Ga2TeSe2 (Cc) was studied in r2SCAN+rVV10, where its unit-cell volume (Z = 4) equals 540.2 Å³.
orthorhombic KCdVF7 (Cmcm, orthorhombic) was studied in PBE+U, where its unit-cell volume equals 607.2 Å³ and its number of formula units Z equals 4.
Within r2SCAN, tetragonal CaMnNiGe2 (I-4m2, tetragonal) is found to have a volume of the unit cell of 172.7 Å³ and a number of formula units Z of 2.
Within PBE, tetragonal RhCuAl2 (P4/mmm, tetragonal) is found to have a conventional cell volume (4 atoms) of 54.18 Å³ and a volume per atom of 13.55 Å³.
Within r2SCAN+rVV10, trigonal (H3O)2Sr(SO4)2 (P-3, trigonal) is found to have a unit cell volume of 187.9 Å³ and a number of atoms in the cell of 19.
Within HSE06, LiBa4CuO4(CO3)2 (I-42m) is found to have a unit cell volume of 508.0 Å³ and a number of atoms in the cell of 36.
Within r2SCAN-L, tetragonal AgCuAl2 (I4/mmm, tetragonal) is found to have a volume of the unit cell (Z = 2) of 119.5 Å³.
monoclinic Sr2LuWO6 (C2/m, monoclinic) was studied in PET-OMAD-S (machine-learned potential), where its volume of the conventional unit cell equals 270.8 Å³, its number of atoms in the cell equals 20 and its volume per atom equals 13.54 Å³.
Within r2SCAN, hexagonal Zn3N2 (P6_3/mmc, hexagonal) is found to have a unit-cell volume (10 atoms) of 116.4 Å³.
Within PBEsol, orthorhombic ordered BaZr0.5Ti0.5O3 (Pmm2, orthorhombic) is found to have a conventional cell volume (10 atoms) of 138.5 Å³.
Within r2SCAN, cubic La12Co6Sb (Im-3, cubic) is found to have a volume of the conventional unit cell of 1062 Å³, a number of formula units Z of 2 and a volume per atom of 27.94 Å³.
Mn2FeO4 (I41/amd) was studied in r2SCAN+U, where its conventional cell volume equals 309.4 Å³, its number of formula units Z equals 4 and its volume per atom equals 11.05 Å³.
tetragonal SrRhGe3 (I4mm, tetragonal) was studied in r2SCAN+rVV10, where its unit cell volume equals 198.9 Å³ and its number of formula units Z equals 2.
alpha-quartz-type BeF2 was studied in SevenNet-0 (machine-learned potential), where its cell volume equals 108.9 Å³ and its number of atoms in the cell equals 9.
tetragonal SnPbSi6 (P-42m, tetragonal) was studied in SevenNet-l3i5 (machine-learned potential), where its unit cell volume (8 atoms) equals 200.7 Å³.
orthorhombic Ru2CoAgAl6 (Amm2, orthorhombic) was studied in r2SCAN, where its unit cell volume equals 274.8 Å³, its number of formula units Z equals 2 and its volume per atom equals 13.74 Å³.